DFT results

[r2SCAN+rVV10] Fe2PdSb6 (P21212): M_tot = 0.00 μB per formula unit
[mBEEF] orthorhombic Ag2 Ba1 Se4 V1 (I222) (remark: another spin order may be lower): total spin moment per formula unit = 1.15 μB
[r2SCAN+rVV10] BiBO3 (R-3c): net magnetic moment = 0.00 μB per formula unit
[vdW-DF-cx] monoclinic Eu1 Ge1 K2 Se5 (P2₁/c) (remark: in its own antiferromagnetic order): total magnetic moment = 0.00 μB/formula unit
[DFT-r2SCAN] cubic In1 Pb1 Rh2 (Fm-3m): M_tot = 0.66 μB per formula unit
[r2SCAN+rVV10] rhombohedral Mo2 N6 Pd2 Ta5 (R3m): total magnetic moment = 0.00 μB per formula unit
[r2SCAN+rVV10] tetragonal Ca1 Cu2 O4 Sr1 (P4/mmm): total magnetic moment per formula unit = 0.00 μB
[DFT-r2SCAN] W2Ni2OsSi (Cmcm): M_tot = 0.00 μB per formula unit